With HSEsol, we obtain for AgBiCu₁₅Ga₈Al₇Te₃₂ in P1, triclinic a unit cell volume (Z = 1) of 1747 Å³ and a volume per atom of 27.30 Å³.

With PET-OMat-S (machine-learned potential), we obtain for Y₆ScInN₈ in C2/m, monoclinic a unit cell volume (32 atoms) of 451.6 Å³.

With SevenNet-l3i5 (machine-learned potential), we obtain for KCuAs in P63/mmc a unit cell volume (Z = 2) of 151.5 Å³ and a volume per atom of 25.25 Å³.

With SevenNet-l3i5 (machine-learned potential), we obtain for ZrSiO₄ in P4/mmm, tetragonal a unit cell volume of 57.89 Å³ and a number of atoms in the cell of 6.

Calculations on MgHg₄Se₂Te₃ in I-4m2, tetragonal with DFT-LDA yield a unit cell volume of 605.3 Å³ and a number of atoms in the cell of 20.

Calculations on Ti₃PdPt₂Zn₂Al in Amm2, orthorhombic with r2SCAN meta-GGA yield a unit cell volume (Z = 2) of 271.1 Å³.

With r2SCAN meta-GGA, we obtain for LaSi5 in C2/m a unit cell volume (24 atoms) of 503.3 Å³.

With CHGNet 0.3.0 (machine-learned potential), we obtain for HMnOI in Pmc2₁, orthorhombic a unit cell volume of 147.7 Å³ and a number of formula units Z of 2.

With DFT (PBE), we obtain for BaSrHf₂O₆ in Fm-3m, cubic a unit cell volume of 582.6 Å³, a number of formula units Z of 4 and a volume per atom of 14.57 Å³.

With DFT (PBEsol), we obtain for Sr₂SnS₃ in C2/m, monoclinic a unit cell volume of 623.4 Å³ and a number of atoms in the cell of 24.

Calculations on NbSiC₂ in P3m1, trigonal with PET-OMat-S (machine-learned potential) yield a unit cell volume of 149.7 Å³ and a number of atoms in the cell of 12.

Calculations on CaAuCd₂ in Cmcm, orthorhombic with r2SCAN meta-GGA yield a unit cell volume of 371.2 Å³ and a number of formula units Z of 4.

With r2SCAN+rVV10, we obtain for AgGa₁₅O₁₆F₁₆ in P2, monoclinic a unit cell volume of 513.6 Å³ and a number of atoms in the cell of 48.

Calculations on CdScBi in P4/nmm, tetragonal with r2SCAN meta-GGA yield a unit cell volume of 159.1 Å³ and a number of atoms in the cell of 6.

With MACE-MPA-0 (machine-learned potential), we obtain for Ga₆O in R-3m, rhombohedral a unit cell volume (hexagonal axes, 42 atoms) of 891.9 Å³.

Calculations on Rb₂AgCrF₆ in Fm-3m, cubic with PBE+U yield a unit cell volume of 680.8 Å³ and a number of formula units Z of 4.

Calculations on WVO4 in Cmmm with CHGNet 0.3.0 (machine-learned potential) (remark: doubtful: it relaxed to a cell whose proportions differ from the given one's by over 8%) yield a unit cell volume of 137.6 Å³ and a number of formula units Z of 2.

Calculations on In₂GaAlS₆ in P-6m2, hexagonal with AM05 yield a unit cell volume of 207.5 Å³ and a number of formula units Z of 1.

Calculations on AuAg2 in C2/m with EAM (force field) yield a unit cell volume of 100.6 Å³ and a number of formula units Z of 2.

Calculations on TiRuRh₂ in P4/mmm, tetragonal with DFT (PBEsol) yield a unit cell volume of 54.93 Å³ and a number of atoms in the cell of 4.

Calculations on sinoite (Si₂N₂O) with DFT (PBEsol) yield a unit cell volume of 240.0 Å³ and a number of atoms in the cell of 20.

With r2SCAN meta-GGA, we obtain for Na₄HfMo₄O₁₆ in I4₁/a, tetragonal a unit cell volume of 1411 Å³ and a number of formula units Z of 4.

With r2SCAN meta-GGA, we obtain for EuMg₂Ge₂ in P4/mmm, tetragonal a unit cell volume (Z = 1) of 111.8 Å³.

With HSEsol+SOC, we obtain for TaCu₅ in P4/mmm, tetragonal a unit cell volume of 75.41 Å³ and a number of atoms in the cell of 6.